Q: What does r2SCAN meta-GGA give for Ta4V2Ga3C3 [C2/c]?
A: The mean Bader basin volume (Ta) is 13.6 Å³, the mean Bader basin volume (V) is 9.6 Å³, the mean Bader basin volume (Ga) is 18.2 Å³ and the mean Bader basin volume (C) is 10.9 Å³.

Task: estimate the r²SCAN+rVV10 result for Cs3TlCl6 [P21/c].
Answer: mean Bader basin volume (Cs) 39.1 Å³, mean Bader basin volume (Tl) 17.5 Å³ and mean Bader basin volume (Cl) 35.6 Å³

Task: estimate the r²SCAN+rVV10 result for Ba$_{2}$CdPaS$_{5}$ [Cmc2$_{1}$].
Answer: mean Bader basin volume (Ba) 26.2 Å³, mean Bader basin volume (Cd) 19.3 Å³, mean Bader basin volume (Pa) 20.5 Å³ and mean Bader basin volume (S) 29.9 Å³

Q: What does r2SCAN meta-GGA give for Ca2YZn2 [P4/mbm]?
A: The mean Bader basin volume (Ca) is 16.7 Å³, the mean Bader basin volume (Y) is 31.8 Å³ and the mean Bader basin volume (Zn) is 35.8 Å³.

Task: estimate the r²SCAN+rVV10 result for AcMg$_{3}$Bi$_{3}$ [R$\bar{3}$].
Answer: mean Bader basin volume (Ac) 28.8 Å³, mean Bader basin volume (Mg) 8.5 Å³ and mean Bader basin volume (Bi) 60.0 Å³

Task: estimate the r²SCAN+rVV10 result for Li$_{2}$AgLaBr$_{6}$ [R3].
Answer: mean Bader basin volume (Li) 3.9 Å³, mean Bader basin volume (Ag) 21.2 Å³, mean Bader basin volume (La) 22.1 Å³ and mean Bader basin volume (Br) 37.0 Å³

Task: estimate the r2SCAN meta-GGA result for V$_{2}$FePt$_{9}$ [P4/mmm].
Answer: mean Bader basin volume (V) 9.1 Å³, mean Bader basin volume (Fe) 9.7 Å³ and mean Bader basin volume (Pt) 16.6 Å³

Q: What does r2SCAN meta-GGA give for La$_{4}$CuIn$_{12}$ [Im$\bar{3}$m]?
A: The mean Bader basin volume (La) is 24.3 Å³, the mean Bader basin volume (Cu) is 17.7 Å³ and the mean Bader basin volume (In) is 27.2 Å³.

Task: estimate the r2SCAN meta-GGA result for Mg$_{5}$P$_{8}$ [C2/m].
Answer: mean Bader basin volume (Mg) 6.2 Å³ and mean Bader basin volume (P) 25.9 Å³

Task: estimate the r²SCAN+rVV10 result for C$_{8}$H$_{12}$Cl$_{2}$N$_{2}$O$_{2}$ [P$\bar{1}$].
Answer: mean Bader basin volume (C) 7.4 Å³, mean Bader basin volume (H) 5.9 Å³, mean Bader basin volume (O) 17.1 Å³, mean Bader basin volume (N) 11.3 Å³ and mean Bader basin volume (Cl) 29.8 Å³

Task: estimate the r2SCAN meta-GGA result for K$_{2}$Ac$_{2}$Hf$_{3}$O$_{10}$ [I4/mmm].
Answer: mean Bader basin volume (K) 20.4 Å³, mean Bader basin volume (Ac) 20.9 Å³, mean Bader basin volume (Hf) 10.0 Å³ and mean Bader basin volume (O) 14.8 Å³

Q: What does r²SCAN+rVV10 give for Ge3SiTe4 [Pmn21]?
A: The mean Bader basin volume (Ge) is 20.3 Å³, the mean Bader basin volume (Si) is 19.6 Å³ and the mean Bader basin volume (Te) is 32.2 Å³.

Q: What does r²SCAN+rVV10 give for Y$_{4}$Te$_{3}$Se [R$\bar{3}$m]?
A: The mean Bader basin volume (Y) is 17.0 Å³, the mean Bader basin volume (Te) is 40.2 Å³ and the mean Bader basin volume (Se) is 32.1 Å³.

Task: estimate the r²SCAN+rVV10 result for C$_{4}$H$_{12}$CuN$_{8}$ [P$\bar{1}$].
Answer: mean Bader basin volume (Cu) 10.1 Å³, mean Bader basin volume (C) 8.1 Å³, mean Bader basin volume (N) 12.9 Å³ and mean Bader basin volume (H) 5.7 Å³

Q: What does r²SCAN+U give for ZnNiCrO(PO$_{4}$)$_{2}$ [Pnma]?
A: The mean Bader basin volume (Zn) is 10.7 Å³, the mean Bader basin volume (Ni) is 8.7 Å³, the mean Bader basin volume (Cr) is 6.9 Å³, the mean Bader basin volume (P) is 2.8 Å³ and the mean Bader basin volume (O) is 14.0 Å³.

Task: estimate the r2SCAN meta-GGA result for Ba2Mg4InGa3 [P-4m2].
Answer: mean Bader basin volume (Ba) 29.9 Å³, mean Bader basin volume (Mg) 9.8 Å³, mean Bader basin volume (In) 40.5 Å³ and mean Bader basin volume (Ga) 43.2 Å³